{"formula": "diamond cubic Si", "sg": "#227", "case": "complex formed by substitutional aluminum and interstitial carbon", "xc": "hybrid DFT (HSE06)", "remark": "Al_Si–C_i(+1) can rearrange into a lower defect; Al_Si–C_i can rearrange into a lower defect", "complex binding energy for Fermi energy at the valence band edge (isolated defects minus complex) [eV]": 1.36}
{"formula": "zinc-blende GaAs", "sg": "F-43m", "case": "As on Ga's site next to O on As's site", "xc": "hybrid DFT (HSE06)", "complex binding energy for Fermi energy at the valence band edge (isolated defects minus complex) [eV]": 0.71, "complex binding energy for Fermi energy at mid-gap (isolated defects minus complex) [eV]": 1.87, "complex binding energy for neutral defects (isolated defects minus complex) [eV]": 1.75}
{"formula": "monoclinic HfO₂", "sg": "#14", "case": "complex formed by tantalum at the hafnium position and interstitial nitrogen", "xc": "hybrid DFT (HSE06)", "remark": "Ta_Hf–N_i can rearrange into a lower defect; N_i can rearrange into a lower defect", "complex binding energy for Ta(Hf)• + Nᵢ••• → (Ta(Hf)–Nᵢ)•••• (isolated defects minus complex) [eV]": -0.14, "complex binding energy for Ta(Hf)• + Nᵢ•• → (Ta(Hf)–Nᵢ)••• (isolated defects minus complex) [eV]": -0.36, "complex binding energy for Ta(Hf)• + Nᵢ• → (Ta(Hf)–Nᵢ)•• (isolated defects minus complex) [eV]": -0.17, "complex binding energy for Ta(Hf)• + Nᵢ′ → (Ta(Hf)–Nᵢ)× (isolated defects minus complex) [eV]": 0.55}
{"formula": "alpha-quartz SiO2", "sg": "P3221", "case": "Mg on Si's site next to a vacancy of O", "xc": "DFT (r2SCAN)", "remark": "the host may rearrange around Mg_Si(0)", "complex binding energy for Mg(Si)× + Va(O)× → (Mg(Si)–Va(O))× (isolated defects minus complex) [eV]": 5.36}
{"formula": "zinc-blende BN", "case": "complex formed by sulfur at the nitrogen position and interstitial hydrogen", "xc": "hybrid DFT (HSE06)", "remark": "S_N–H_i(+2) is lower with its parts further apart", "complex binding energy for S(N)• + Hᵢ• → (S(N)–Hᵢ)•• (isolated defects minus complex) [eV]": -1.22}
{"formula": "4H-SiC", "sg": "#186", "case": "complex formed by boron at the silicon position and a vacant silicon site", "xc": "hybrid DFT (HSE06)", "remark": "B_Si–v_Si(-4) may not be converged; B_Si–v_Si can rearrange into a lower defect; v_Si can rearrange into a lower defect", "complex binding energy for B(Si)′ + Va(Si)′′′ → (B(Si)–Va(Si))′′′′ (isolated defects minus complex) [eV]": -0.85}
{"formula": "ordered Hf₀.₅Zr₀.₅O₂", "sg": "#7", "case": "complex formed by aluminum at the hafnium position and yttrium at the hafnium position, ordered alloy", "xc": "DFT (r2SCAN)", "remark": "the host may rearrange around Al_Hf–Y_Hf(0)", "complex binding energy for Al(Hf)× + Y(Hf)× → (Al(Hf)–Y(Hf))× (isolated defects minus complex) [eV]": 0.84}
{"formula": "β-Si₃N₄", "case": "complex formed by aluminum at the silicon position and carbon at the nitrogen position", "xc": "DFT (r2SCAN)", "complex binding energy for Al(Si)× + C(N)• → (Al(Si)–C(N))• (isolated defects minus complex) [eV]": -0.11, "complex binding energy for Al(Si)′ + C(N)• → (Al(Si)–C(N))× (isolated defects minus complex) [eV]": 0.35, "complex binding energy for Al(Si)′ + C(N)× → (Al(Si)–C(N))′ (isolated defects minus complex) [eV]": -0.47, "complex binding energy for Al(Si)′ + C(N)′ → (Al(Si)–C(N))′′ (isolated defects minus complex) [eV]": -1.37}
{"formula": "wurtzite GaN", "sg": "P63mc", "case": "P on N's site next to interstitial N", "xc": "hybrid DFT (HSE06)", "complex binding energy for P(N)× + Nᵢ• → (P(N)–Nᵢ)• (isolated defects minus complex) [eV]": 0.09, "complex binding energy for P(N)× + Nᵢ× → (P(N)–Nᵢ)× (isolated defects minus complex) [eV]": 0.28, "complex binding energy for P(N)× + Nᵢ′ → (P(N)–Nᵢ)′ (isolated defects minus complex) [eV]": 0.04}
{"formula": "cassiterite (SnO₂)", "case": "complex formed by aluminum at the tin position and nitrogen at the oxygen position", "xc": "DFT (r2SCAN)", "remark": "N_O(+4) may not be converged; the host may rearrange around N_O(+4)", "complex binding energy for Al(Sn)× + N(O)•••• → (Al(Sn)–N(O))•••• (isolated defects minus complex) [eV]": 3.99}
{"formula": "baddeleyite (ZrO₂)", "case": "complex formed by interstitial hydrogen and interstitial oxygen", "xc": "DFT (r2SCAN)", "complex binding energy for Hᵢ• + Oᵢ× → (Hᵢ–Oᵢ)• (isolated defects minus complex) [eV]": 0.18, "complex binding energy for Hᵢ• + Oᵢ′′ → (Hᵢ–Oᵢ)′ (isolated defects minus complex) [eV]": 0.94, "complex binding energy for Hᵢ′ + Oᵢ′′ → (Hᵢ–Oᵢ)′′′ (isolated defects minus complex) [eV]": -0.20}
{"formula": "2H-MoS₂", "case": "complex formed by carbon at the sulfur position and nitrogen at the sulfur position", "xc": "hybrid DFT (HSE06)", "complex binding energy for C(S)× + N(S)′ → (C(S)–N(S))′ (isolated defects minus complex) [eV]": 0.88}
{"formula": "ZrSiO₄", "sg": "#141", "case": "complex formed by yttrium at the zirconium position and yttrium at the zirconium position", "xc": "hybrid DFT (HSE06)", "complex binding energy for Fermi energy at the valence band edge (isolated defects minus complex) [eV]": 0.28, "complex binding energy for Fermi energy at mid-gap (isolated defects minus complex) [eV]": -0.33, "complex binding energy for Fermi level at the host's own trapped electron's level (isolated defects minus complex) [eV]": -0.33, "complex binding energy for neutral defects (isolated defects minus complex) [eV]": 0.36}
{"formula": "wurtzite ZnO", "sg": "#186", "case": "complex formed by copper at the zinc position and interstitial lithium", "xc": "hybrid DFT (HSE06)", "complex binding energy for Fermi energy at the valence band edge (isolated defects minus complex) [eV]": -0.04, "complex binding energy for Fermi energy at mid-gap (isolated defects minus complex) [eV]": 0.16, "complex binding energy for Fermi energy at the conduction band edge (isolated defects minus complex) [eV]": 1.06, "complex binding energy for neutral defects (isolated defects minus complex) [eV]": 1.06}
{"formula": "zircon-type HfSiO₄", "case": "complex formed by boron at the silicon position and titanium at the hafnium position", "xc": "hybrid DFT (HSE06)", "remark": "the host may rearrange around B_Si–Ti_Hf(+1)", "complex binding energy for B(Si)• + Ti(Hf)× → (B(Si)–Ti(Hf))• (isolated defects minus complex) [eV]": 0.32}
{"formula": "beta-Ga₂O₃", "case": "complex formed by hafnium at the gallium position and lithium at the gallium position", "xc": "hybrid DFT (HSE06)", "complex binding energy for Hf(Ga)• + Li(Ga)• → (Hf(Ga)–Li(Ga))•• (isolated defects minus complex) [eV]": -0.17, "complex binding energy for Hf(Ga)• + Li(Ga)× → (Hf(Ga)–Li(Ga))• (isolated defects minus complex) [eV]": 0.22, "complex binding energy for Hf(Ga)• + Li(Ga)′ → (Hf(Ga)–Li(Ga))× (isolated defects minus complex) [eV]": 0.71, "complex binding energy for Hf(Ga)• + Li(Ga)′′ → (Hf(Ga)–Li(Ga))′ (isolated defects minus complex) [eV]": 1.17}
{"formula": "CaF₂", "sg": "#225", "case": "complex formed by interstitial fluorine and interstitial hydrogen", "xc": "hybrid DFT (HSE06)", "complex binding energy for Fᵢ× + Hᵢ• → (Fᵢ–Hᵢ)• (isolated defects minus complex) [eV]": 0.20, "complex binding energy for Fᵢ′ + Hᵢ• → (Fᵢ–Hᵢ)× (isolated defects minus complex) [eV]": 1.48, "complex binding energy for Fᵢ′ + Hᵢ′ → (Fᵢ–Hᵢ)′′ (isolated defects minus complex) [eV]": -0.35}
{"formula": "C", "sg": "Fd-3m", "case": "Sn on C's site next to Sn on C's site", "xc": "hybrid DFT (HSE06)", "remark": "Sn_C–Sn_C(0) may not be converged", "complex binding energy for Sn(C)× + Sn(C)× → (Sn(C)–Sn(C))× (isolated defects minus complex) [eV]": -4.51}
{"formula": "Si2N2O", "sg": "Cmc21", "case": "vacancy of N next to interstitial H", "xc": "PBE0", "remark": "v_N–H_i(0) can rearrange into a lower defect; v_N–H_i can rearrange into a lower defect; v_N can rearrange into a lower defect", "complex binding energy for Va(N)′ + Hᵢ• → (Va(N)–Hᵢ)× (isolated defects minus complex) [eV]": 2.86}
{"formula": "InGaZnO₄", "sg": "#10", "case": "complex formed by hafnium at the indium position and magnesium at the zinc position, ordered alloy", "xc": "hybrid DFT (HSE06)", "complex binding energy for Hf(In)• + Mg(Zn)× → (Hf(In)–Mg(Zn))• (isolated defects minus complex) [eV]": 0.06}